DFT results

When BaNiSn3 (Pmn21) is calculated with DFT (r2SCAN), the real permittivity ε′ at 633 nm is -7.2 and the ε″(633 nm) is 21.

When PtFe4 (I4/m) is calculated with DFT (r2SCAN) (remark: metallic, and in good metals electrons carry most of the heat), the electronic contribution to the thermal conductivity (WF law, PBEsol, 300 K) is 170 W/(m·K), the K/G is 2.30, the P-wave velocity V_P is 5.32 km/s, the shear sound velocity is 2.79 km/s, the Debye-averaged speed of sound is 3.12 km/s, the characteristic Debye temperature Θ is 399 K and the minimum lattice thermal conductivity is 1.1 W/(m·K).

When Ga5ZnBa2 (Cmcm) is calculated with DFT (r2SCAN), the Fermi-level DOS projected onto Ba 5d orbitals (per eV per Ba atom) is 0.38, the Fermi-level DOS projected onto Zn 3d orbitals (per eV per Zn atom) is 0.005, the Fermi-level DOS projected onto Ga 4s orbitals (per eV per Ga atom) is 0.018 and the Fermi-level DOS projected onto Ga 4p orbitals (per eV per Ga atom) is 0.20.

We ran DFT (r2SCAN) on AlFe4VSi2 (R-3m) (at a temperature of 300 K) and found that its frequency ω at which the normalized cumulative κ_L of 100 nm grains reaches 50% is 212 cm^-1 and its frequency ω at which the normalized cumulative κ_L of 100 nm grains reaches 90% is 314 cm^-1.

When SnGa8Ag6 (R-3) is calculated with DFT (r2SCAN), the DOS(E_F) is 0.36 per eV per atom.

When Ta2Co2Rh (P4/mbm) is calculated with DFT (r2SCAN), the real permittivity ε′ at 633 nm is 4.7 and the ε″(633 nm) is 24.

When Sn2CsCl5 (I4/mcm) is calculated with r2SCAN+rVV10, the modulus of elasticity in shear is 10.0 GPa, the Young's modulus E is 24.8 GPa, the Poisson ratio is 0.24, the calculated density is 3.78 g/cm³, the hydrostatic bulk modulus is 15.3 GPa and the A^U is 0.44.

We ran r2SCAN+rVV10 on Zn3Te2Se (Cc) and found that its phonon cut-off frequency ν_max is 229 cm^-1, its maximum ω_LO(Γ) is 229 cm^-1, its average phonon wavenumber is 137 cm^-1, its Debye temp. (from avg. phonon frequency) is 263 K, its maximum phonon gap width Δω_max is 7 cm^-1 and its ZPVE is 25.5 meV per atom.

When Ir4SrB4 (P42/n) is calculated with DFT (r2SCAN), the second-order elastic constant C16 is 23.3 GPa.

When InCuBe2Te4 (I-42m) is calculated with DFT-PBEsol, the calculated E_g (direct) is 1.147 eV.

When CaAgMoCl6 (P-31c) is calculated with r2SCAN+U+rVV10, the avg. Bader vol. (Ag) is 19.7 Å3, the avg. Bader vol. (Ca) is 13.0 Å3, the avg. Bader vol. (Mo) is 14.1 Å3 and the avg. Bader vol. (Cl) is 29.0 Å3.

We ran DFT (r2SCAN) on Ir3Co3Nb2 (Pm) and found that its avg. Bader vol. (Nb) is 11.8 Å3, its avg. Bader vol. (Co) is 11.3 Å3 and its avg. Bader vol. (Ir) is 17.4 Å3.